We ran r2SCAN on InAlO2 (space group R-3m, No. 166) and found that its unit-cell volume (hexagonal axes) is 140.5 Å³ and its number of formula units Z is 3. When In2GaBAs4 (space group I-42m, No. 121) is calculated with MACE-MPA-0 (machine-learned potential), the unit-cell volume is 382.2 Å³, the number of atoms in the cell is 16 and the volume per atom is 23.89 Å³. When La2YS4 (space group I-42d) is calculated with r2SCAN, the unit-cell volume (28 atoms) is 640.1 Å³. When SrZn2As2 (space group P-3m1) is calculated with PBE, the unit-cell volume is 114.7 Å³ and the number of atoms in the cell is 5. When In2Ga2Se3Te (space group R3m) is calculated with r2SCAN+rVV10+SOC, the unit-cell volume (hexagonal axes, 24 atoms) is 680.4 Å³. We ran r2SCAN+rVV10 on C6H20N2O8P2 (space group P2_1/c, No. 14) and found that its unit-cell volume (76 atoms) is 603.4 Å³ and its volume per atom is 7.940 Å³. We ran r2SCAN+rVV10 on BaInGeH (space group P63mc) and found that its unit-cell volume is 197.8 Å³ and its number of formula units Z is 2. When Cs2Na2SeTe (space group P4mm, No. 99) is calculated with LDA, the unit-cell volume is 203.8 Å³ and the number of formula units Z is 1. When Ba2YAsO6 (space group Fm-3m) is calculated with r2SCAN, the unit-cell volume is 550.7 Å³ and the number of formula units Z is 4. When C7H4Br2O (space group P2_1/m, No. 11) is calculated with HSE06+D3(BJ), the unit-cell volume (Z = 2) is 359.9 Å³. We ran PBEsol on Al3P2Sb (space group I-4m2, No. 119) and found that its unit-cell volume is 277.3 Å³ and its number of atoms in the cell is 12. We ran MACE-MPA-0 (machine-learned potential) on Lu3ScS8 (space group P1, No. 1) and found that its unit-cell volume (Z = 1) is 256.9 Å³. We ran PBEsol on Zr6GaP2 (space group P-62m, No. 189) and found that its unit-cell volume (Z = 1) is 169.1 Å³. When Zn3NiTe5 (space group Pm) is calculated with r2SCAN+rVV10, the unit-cell volume (72 atoms) is 1911 Å³. When Zr4Se2TeS5 (space group Cm, No. 8) is calculated with rVV10, the unit-cell volume (24 atoms) is 606.4 Å³ and the volume per atom is 25.27 Å³. We ran r2SCAN on Ti2CN (space group P-3m1, No. 164) and found that its unit-cell volume is 118.2 Å³, its number of formula units Z is 3 and its volume per atom is 9.848 Å³. When Pd4Au2Ag3 (space group C2/m, No. 12) is calculated with HSE06, the unit-cell volume (18 atoms) is 294.3 Å³ and the volume per atom is 16.35 Å³. When TaSn2PtS8 (space group P2/m, No. 10) is calculated with r2SCAN+rVV10, the unit-cell volume (Z = 1) is 257.8 Å³. When Y3IrI3 (space group P2_1/m, No. 11) is calculated with r2SCAN+rVV10, the unit-cell volume (Z = 2) is 445.6 Å³. We ran r2SCAN on CoNi8Cu2 (space group C2/m, No. 12) and found that its unit-cell volume is 235.2 Å³ and its number of atoms in the cell is 22. We ran r2SCAN on NaLiSrSiO4 (space group I-4, No. 82) and found that its unit-cell volume is 190.8 Å³ and its number of atoms in the cell is 16. When Cs2TlCuO2 (space group C2/c, No. 15) is calculated with r2SCAN+U, the unit-cell volume is 1298 Å³ and the number of formula units Z is 8. We ran HSE06+D3 on Mg2SnGeAs4 (space group I-42m, No. 121) and found that its unit-cell volume (16 atoms) is 398.7 Å³. When Ra2Au3Ge5 (space group Ibam) is calculated with r2SCAN, the unit-cell volume (Z = 4) is 946.8 Å³.